First-principles data

BaZnSe2 (space group P42/m)
functional: r²SCAN+rVV10 shifted to the HSE06 gap
long-wavelength refractive index: 2.13
optical dielectric constant: 4.55
real refractive index (589 nm): 2.24
optical anisotropy Δn in the long-wavelength limit: 0.019
birefringence at a wavelength of 589 nm: 0.022
Abbe no.: 13

Ti3Pd4Sb4 (space group I-42m), Sb-121 Moessbauer spectrometry
functional: r2SCAN meta-GGA
mean IS (vs. InSb): 1.69 mm/s

KHTeOF4 (space group P21), n-type conduction
functional: HSE06 + SOC
Seebeck coefficient (1e+18 cm⁻³ doping, 600 K): -654 μV/K
Seebeck coefficient (1e+19 cm⁻³ doping, 600 K): -456 μV/K
Seebeck coefficient (1e+20 cm⁻³ doping, 600 K): -263 μV/K
Seebeck coefficient (1e+21 cm⁻³ doping, 600 K): -101 μV/K

copper aluminum selenide (space group Cm), at the lattice parameters of CuAlS2
functional: r2SCAN meta-GGA
mean NN distance: 2.251 Å
mean distance d_avg of the 4 nearest atoms from the Se site: 2.298 Å

Fr2YInCl6 (space group Fm-3m)
functional: r²SCAN+rVV10
conduction-band effective mass: 1.00 m_e

BeTl2GeTe4 (space group I-42m), I-42m configuration, 33% heteroatomic pairs
functional: vdW-DF2
remark: doubtful: it includes the strain energy of another functional's geometry
total energy minus that of the I-42m configuration in which 100% of pairs are unlike: 43.56 meV/atom

TiMoReS6 (space group P3m1), under 2 GPa
functional: r2SCAN meta-GGA
total magnetic moment per atom: 0.08 Bohr magnetons per atom

Rb2TeBr4I2 (space group I4/m)
functional: SOGGA11
E_f: -0.91 eV per atom

ordered Hf0.5Zr0.5Mo2O8 (space group Pm), under biaxial strain of -0.8% in the (001) plane
functional: DFT (PBEsol)
energy relative to the unstrained structure: 1.140 meV/atom
mean in-plane stress (negative in compression): -0.973 GPa

2H-tantalum(IV) telluride
functional: r²SCAN+rVV10
Ta-site V_zz: -20.1 ×10²¹ V/m²
η of the EFG at Ta: 0.00
magnitude of the Ta quadrupole coupling constant: 1537 MHz
highest NQR transition frequency for Ta: 329 MHz
Te-site V_zz: -11.1 ×10²¹ V/m²
η of the EFG at Te: 0.00

SrCuAg (space group I-4m2)
functional: r2SCAN meta-GGA
ε_2^inter(0.5 eV): 47
ε_2^inter(0.75 eV): 27
ε_2^inter(1 eV): 25
ε_2^inter(1.25 eV): 19
ε_2^inter(1.5 eV): 16
ε_2^inter(2 eV): 13

Hg3ZrO2F6 (space group P-3m1)
functional: r2SCAN meta-GGA
r²SCAN bandgap excluding SOC: 2.51 eV